DFT results

## InGa2N3 (space group Cmc21), holes
r2SCAN + spin-orbit coupling results
Seebeck coefficient S at T = 600 K and doping concentration 1e+18 cm⁻³: 712 μV/K
Seebeck coefficient S at T = 600 K and doping concentration 1e+19 cm⁻³: 514 μV/K
Seebeck coefficient S at T = 600 K and doping concentration 1e+20 cm⁻³: 318 μV/K
Seebeck coefficient S at T = 600 K and doping concentration 1e+21 cm⁻³: 140 μV/K

## cubic ZnSe, electrons as charge carriers
HSE06 + spin-orbit coupling results
Seebeck coefficient S at T = 600 K and doping concentration 1e+18 cm⁻³: -329 μV/K
Seebeck coefficient S at T = 600 K and doping concentration 1e+19 cm⁻³: -150 μV/K
Seebeck coefficient S at T = 600 K and doping concentration 1e+20 cm⁻³: -44 μV/K

## ordered Mg0.25Zn0.75Te (space group I-42m), electrons as charge carriers
HSE06 + spin-orbit coupling results
Seebeck coefficient S at T = 600 K and doping concentration 1e+18 cm⁻³: -346 μV/K
Seebeck coefficient S at T = 600 K and doping concentration 1e+19 cm⁻³: -171 μV/K
Seebeck coefficient S at T = 600 K and doping concentration 1e+20 cm⁻³: -99 μV/K

## BiSbTe3 (space group P21/m), mobile holes (h⁺)
HSE06 + spin-orbit coupling results
Seebeck coefficient S at T = 600 K and doping concentration 1e+18 cm⁻³: -20 μV/K
Seebeck coefficient S at T = 600 K and doping concentration 1e+19 cm⁻³: 256 μV/K
Seebeck coefficient S at T = 600 K and doping concentration 1e+20 cm⁻³: 277 μV/K
Seebeck coefficient S at T = 600 K and doping concentration 1e+21 cm⁻³: 93 μV/K